Simulation summary

1. Ag3TcBr2Cl6 (space group C2/m): r2SCAN+rVV10 magnetic moment 0.17 Bohr magnetons per atom
2. intermetallic WIrCoCu (space group F-43m), under 6 GPa: HSE06 magnetic moment 0.27 Bohr magnetons per atom
3. LiCe2AgO2Te2 (space group P-4m2): r²SCAN magnetic moment 0.25 Bohr magnetons per atom
4. Cs8Hf5O2H2F30 (space group P-1): r2SCAN+rVV10 magnetic moment 0.00 Bohr magnetons per atom